Crystal, Symmetry, System, experimental value, Method, Result
orthorhombic GdScO3, -, -, "linear thermal expansion coefficient 10.9 10⁻⁶/K (orthorhombic perovskite, single crystal)", r2SCAN, "absolute ratio of negative- to positive-Grüneisen mode contributions to thermal expansion at room temperature, calculated with r²SCAN 0.00 %; α_V/3 at room temperature (r2SCAN, full QHA) 7.9 ppm/K"
ordered RuGe0.5Si0.5, P4/mmm, -, -, r2SCAN, avg. Bader vol. (Ru) 15.1 Å3; avg. Bader vol. (Ge) 11.4 Å3; avg. Bader vol. (Si) 10.5 Å3
LaNi5Sn, P63/mmc, "neutral La vacancy, site 2a at 0 0 0, La-rich", -, r2SCAN, formation energy before relaxation 4.28 eV
Pd5Pt5Cu2, C2/m, -, -, r2SCAN, number of electrons in occupied 4d states per Pd atom 9.3; occupied Pd 4d band center relative to the Fermi level -2.83 eV; number of electrons in occupied 5d states per Pt atom 9.0; occupied Pt 5d band center relative to the Fermi level -3.13 eV; number of electrons in occupied 3d states per Cu atom 9.7; occupied Cu 3d band center relative to the Fermi level -2.09 eV